Simulation summary

formula	symmetry	theory	result
Ba1 Cr1 O8 P2	C2/m	r²SCAN+U	energy above the convex hull 7 meV atom⁻¹; crystal density 3.97 g/cm3
C₈H₅Br₂NO₄	P2₁/c	r²SCAN+rVV10	energy above the convex hull 495 meV atom⁻¹; cohesive energy 4.76 eV per atom; crystal density 2.36 g/cm3